amorphous In<sub>0.61</sub>Al<sub>0.39</sub>O<sub>1.5</sub>
functional: r2SCAN+rVV10
remark: a learned potential made the glass
mean Z*_Al: 2.79 e
mean Z*_In: 3.22 e
mean Z*_O: -2.03 e

AuIn6Ge2 [P-62m]
functional: r²SCAN
B<sub>0</sub>: 56 GPa

Al<sub>7</sub>NiRh<sub>2</sub>Ir<sub>4</sub> [No. 12]
functional: HSE
electronic density of states near the Fermi level (within about 0.4 eV): 0.244 states/eV per atom

zinc-blende cadmium telluride [No. 216], Te vacancy next to a P-for-Te substitution
functional: HSE
remark: the host may rearrange around P_Te–v_Te(-1)
net magnetic moment of the defect with charge -1: 0 μ_B

BaSrGa6AlIn [Imm2], +1% biaxial strain in the (010) plane
functional: r²SCAN
a-axis lattice constant: 6.524 Å
b lattice parameter: 6.409 Å
cell length c: 22.16 Å
ρ<sub>calc</sub>: 5.628 g cm⁻³
average distance from each atom to its closest neighbor: 2.813 Å
minimum first-shell coordination distance d<sub>min</sub> of In: 2.696 Å

CuW<sub>4</sub>Ta<sub>5</sub> [No. 123]
functional: r²SCAN
average volume of tantalum atoms by Bader partitioning: 14.9 Å³
average volume of tungsten atoms by Bader partitioning: 18.9 Å³
average volume of copper atoms by Bader partitioning: 14.7 Å³

Sc<sub>4</sub>NS<sub>2</sub> [No. 65]
functional: r²SCAN
B<sub>0</sub>: 97 GPa

SnGeSi<sub>4</sub> [No. 119], ε<sub>biax</sub> = -1.5% in the (001) plane
functional: GGA-PBEsol
remark: doubtful: the gap is so narrow that the bands may be crossed or inverted
theoretical minimum direct band gap: 0.228 eV

CdMgGe<sub>2</sub>P<sub>4</sub> [No. 82]
functional: DD-r2SCANH with spin-orbit coupling
theoretical energy band gap: 2.24 eV

AlTa [No. 65]
functional: r²SCAN
isotropic aggregate V<sub>S</sub>: 2.314 km/s
Debye temperature from elastic constants: 303.8 K

ZrPbK<sub>2</sub>Te<sub>4</sub> [No. 10]
functional: r2SCAN+rVV10 shifted to the HSE06 gap
real part of the refractive index at 589 nm with the electric field 4° off the a axis: 3.68
refractive index n<sub>b</sub> at 589 nm: 3.05
n (λ = 589 nm, E nearly ⊥ ab): 3.05

V<sub>3</sub>Au<sub>2</sub>AgO<sub>12</sub> [No. 15]
functional: r²SCAN
B<sub>0</sub>: 22 GPa